Simulation summary

Task: estimate the r²SCAN result for the Sc-Co-In compound Sc12Co6In (Im-3).
Answer: site moments (Sc) -0.13 μB and site moments (Co) 0.80 μB

Task: estimate the r2SCAN+U+rVV10 result for Tl2VI4Br2 (C2/m).
Answer: site moments (V) 1.23 μB, site moments (I) -0.04 μB and site moments (Br) -0.08 μB

Task: estimate the r2SCAN+U result for NaWF6 (C2/m).
Answer: site moments (W) 0.45 μB

Q: What does r²SCAN give for lithium silver calcium fluoride (Li4Ag3CaF12) (Im-3)?
A: The site moments (Ag) is 0.57 μB and the site moments (F) is 0.10 μB.

Q: What does r2SCAN+U+rVV10 give for cesium sodium manganese bromide (Cs2NaMnBr6) (P-3m1)?
A: The site moments (Mn) is 4.20 μB and the site moments (Br) is -0.06 μB.

Task: estimate the r²SCAN result for americium tin oxide (Am2Sn2O7) (Fd-3m).
Answer: site moments (Am) 5.40 μB

Task: estimate the r²SCAN result for MnNi4Au (F-43m).
Answer: site moments (Mn) 4.01 μB and site moments (Ni) 0.63 μB

Task: estimate the r2SCAN+rVV10 result for Rb4CrNp3S8 (R-3m).
Answer: site moments (Cr) 3.27 μB and site moments (Np) 3.55 μB

Task: estimate the r²SCAN result for the Mn-Cu-Zn compound MnCu5Zn8 (C2).
Answer: site moments (Mn) 3.97 μB

Task: estimate the r2SCAN+rVV10 result for Ti2Te3 (R-3).
Answer: site moments (Te) -0.04 μB

Q: What does r2SCAN+rVV10 give for potassium yttrium uranium selenide (K3Y2USe6) (C2/m)?
A: The site moments (U) is 2.70 μB.

Task: estimate the r²SCAN result for Fe7GaAl4 (P-3m1).
Answer: site moments (Ga) -0.07 μB

Q: What does r²SCAN give for the Hf-Mn compound HfMn (Pm-3m)?
A: The site moments (Hf) is -0.49 μB and the site moments (Mn) is 3.29 μB.

Q: What does r²SCAN give for NiAgAu (P4/nmm)?
A: The site moments (Ni) is 0.71 μB.

Q: What does r²SCAN give for EuGa2Si2O8 (P-3)?
A: The site moments (Eu) is 6.81 μB.

Q: What does r²SCAN give for CdPtSbO6 (P-31c)?
A: The site moments (Pt) is 0.27 μB and the site moments (O) is 0.10 μB.

Q: What does r2SCAN+rVV10 give for indium neptunium bromide (In2NpBr6) (P2_1/c)?
A: The site moments (Np) is 2.98 μB.

Q: What does r2SCAN+U give for CeP5O14 (Pmna)?
A: The site moments (Ce) is 0.95 μB.

Q: What does r2SCAN+rVV10 give for potassium americium niobium chloride (KAmNb6Cl18) (R3)?
A: The site moments (Am) is 6.01 μB.

Q: What does r2SCAN+U give for potassium uranium iodide (K2UI5) (Pnma)?
A: The site moments (U) is 2.88 μB.

Task: estimate the r²SCAN result for barium copper beryllium fluoride (BaCuBe2F8) (C2/m).
Answer: site moments (Cu) 0.80 μB

Q: What does r2SCAN+U give for lead manganese plutonium oxide (PbMnPuO5) (C2/c)?
A: The site moments (Mn) is 3.86 μB and the site moments (Pu) is 2.28 μB.

Q: What does r²SCAN give for hafnium iron germanide (HfFeGe) (Pnma)?
A: The site moments (Hf) is -0.14 μB and the site moments (Fe) is 2.44 μB.

Task: estimate the r2SCAN+rVV10 result for ScCr2Te4 (C2/m).
Answer: site moments (Sc) 0.18 μB and site moments (Cr) 3.43 μB